First-principles data

1. CuRhGeS4 (space group Imma): r²SCAN Pugh's ratio B/G 1.83, longitudinal elastic wave velocity (vl) 6.03 km/s, vt 3.39 km/s, mean sound velocity vm 3.77 km/s, TD 434 K, lower limit of lattice thermal conductivity 1.1 W/(m K)
2. PdAu2Ga4 (space group C2/m): r²SCAN σ_abs/V for a small spherical nanoparticle in water at λ = 400–700 nm 13 μm²/μm³, σ_abs/V for a small spherical nanoparticle in water at λ = 700–1350 nm 3.2 μm²/μm³
3. HgP2 (space group P-3m1): r2SCAN+rVV10 shifted to the HSE06 gap long-wavelength refractive index 4.41, high-frequency relative permittivity 19.5, n at 589 nm 3.41, optical birefringence (λ → ∞) 0.949, birefringence at a wavelength of 589 nm 0.338, direct-transition absorption onset at α = 1 × 10⁴ cm⁻¹ 0.64 eV
4. lead zirconium oxide (space group R-3): G0W0+BSE EB of the lowest-lying direct exciton 0.621 eV, photon energy of the first optically allowed exciton resonance 4.374 eV, refractive index at λ = 589 nm from the Bethe–Salpeter equation 2.294; vs experimental value: PbZrO3 (Pbam): refractive index 2.2 (at 589 nm, greatest principal value)
5. HfPtSe2Te2 (space group P-3m1), neutral selenium-on-tellurium antisite, periodic cell with 24 atoms: rVV10 density of electronic states g(E) within roughly 0.4 eV on either side of the Fermi level 0.218 states/eV per atom
6. Mg2TeSe (space group I-42d): r2SCAN+rVV10 closest Mg–Se contact distance 2.58 Å, closest Mg–Te contact distance 2.78 Å
7. Nd2Te3O12 (space group C2/c): HSE (remark: 4f levels left out) calculated band gap Eg 3.29 eV
8. GaAs/In0.25Al0.125Ga0.625As0.875P0.125 heterojunction, (001) orientation, at the in-plane lattice constant of GaAs: HSE06 with spin–orbit coupling Ec(second layer) - Ec(first layer) -0.0281 eV, Ev(first layer) - Ev(second layer) 0.0239 eV, calculated energy gap of the first layer 1.30 eV, calculated energy gap of the second layer 1.30 eV
9. HgCu8 (space group I4/mmm): MS-B86bl (remark: doubtful: it includes the strain energy of another functional's geometry) ΔEf 0.05 eV atom⁻¹
10. Ca2Mg3Zn4 (space group Cmce): r²SCAN ΔEf -0.16 eV atom⁻¹
11. Sr6MnN5 (space group P6_3/mcm), evaluated at temperature T = 600 K: r²SCAN ω at 50% κph accumulation (100 nm grains) 56 cm⁻¹, ω at 90% κph accumulation (100 nm grains) 171 cm⁻¹
12. SrPtGeSi (space group Cmcm): r²SCAN electric field gradient (EFG) Vzz at strontium nuclei 2.15 ×10²¹ V/m², ηQ(Sr) 0.44, size of the Sr NMR quadrupolar coupling CQ 15.8 MHz, highest pure quadrupole resonance frequency of strontium 2.60 MHz, electric field gradient (EFG) Vzz at germanium nuclei 6.88 ×10²¹ V/m²
13. HoErGeBr2 (space group P3m1): HSE (remark: 4f levels left out) calculated monolayer energy gap 0.53 eV
14. LaPtGe3 (space group I4mm): r²SCAN second-order elastic constant C11 157 GPa, second-order elastic constant C12 84.3 GPa, second-order elastic constant C13 75.5 GPa, second-order elastic constant C33 159 GPa, second-order elastic constant C44 44.7 GPa, second-order elastic constant C66 46.2 GPa
15. Ba5Si2N6 (space group P2_12_12_1): r²SCAN (remark: signs depend on the cell's orientation) piezo coefficient d14 -9.6 pC/N, piezo coefficient d25 -22.7 pC/N, piezo coefficient d36 -2.5 pC/N
16. Ca3NbO5 (space group P2_1/c): r²SCAN calculated Eg (direct) 0.93 eV
17. MnSnF4 (space group P-1): r2SCAN+U effective electron mass at 8° to the c direction 0.48 mₑ, electron effective mass at 22° from [110] 0.81 mₑ, electron effective mass at 13° from [1−10] 0.85 mₑ
18. V3C (space group Cmcm): r²SCAN position of the reflectivity dip 400 nm, dip reflectance 52 %
19. ZnBe2Se3 (space group Cc), selenium-on-zinc antisite, Δμ at the growth limit of lowest defect ΔHf: r2SCAN with HSE06 band edges formation energy (EF = Eg/2) 2.30 eV
20. Ni7InGe2 (space group I4/mmm): r²SCAN color coordinate L* 80, CIELAB red-green coordinate a* 2, CIELAB b* 8, colour coordinate C* (CIELAB) 8
21. In2Al3As4Bi (space group I-4m2): PET-MAD-S 1.6 (machine-learned potential) lowest optical-branch frequency at the BZ center (negative for an imaginary mode) 44.42 cm⁻¹
22. Sc4RhCo2Hg (space group R-3m), -2.4% biaxial strain in the (0001) plane: HSE12 magnetic moment 0.35 μB/atom
23. Ga5I4Br (space group I4): r2SCAN+rVV10 electron effective mass in the ab plane 0.32 mₑ, electron m* (∥ c) 0.33 mₑ
24. UCl3·6H2O (space group P2/c): r2SCAN+rVV10 mean phonon frequency ⟨ω⟩ for U atoms 89 cm⁻¹, mean phonon frequency ⟨ω⟩ for O atoms 386 cm⁻¹, mean phonon frequency ⟨ω⟩ for H atoms 1629 cm⁻¹, mean phonon frequency ⟨ω⟩ for Cl atoms 136 cm⁻¹
25. cuspidine (Ca4Si2O7F2), nitrogen substituting for oxygen, 4e (0.44, 0.23, 0.62): r2SCAN with HSE06 band edges (remark: further charges may be stable) (0/-1) level relative to the valence band maximum 2.57 eV, (0/-1) level's depth below the conduction band minimum 3.88 eV
26. Hf2V3Ni (space group R-3m): r²SCAN R(450 nm) 51 %, R(550 nm) 62 %, R(633 nm) 65 %, R(650 nm) 65 %
27. K2CuIrH6 (space group P-3m1), (0001)-plane biaxial strain: +0.5%: vdW-DF-cx lowest optical-branch frequency at the BZ center (negative for an imaginary mode) -31.85 cm⁻¹
28. hafnium ditelluride (space group P6_3mc): r2SCAN+rVV10 density of electronic states at εF 0.14 per eV per atom
29. ScCoSb (space group F-43m): r²SCAN Drude plasma energy ħΩ_p 3.05 eV, √⟨v_F²⟩ 2.56 ×10⁵ m/s, ρλ 14.9 ×10⁻¹⁶ Ω m²
30. Fe3Pt2PdNi6 (space group Pmm2), at 10 GPa: EAM (force field) atomic volume 11.2 Å³ per atom
31. NbW3S3Se5 (space group Cm), neutral vacancy on the selenium sublattice (site 5 of 5), periodic cell with 24 atoms: rMS-RPBEl density of electronic states g(E) within roughly 0.4 eV on either side of the Fermi level 0.192 states/eV per atom
32. CoMn2SiO4 (space group Cm), evaluated at temperature T = 300 K: r2SCAN+U a-axis lattice thermal conductivity 3.6 W/(m K), LTC along the b-axis 3.7 W/(m K), κL along c 2.9 W/(m K)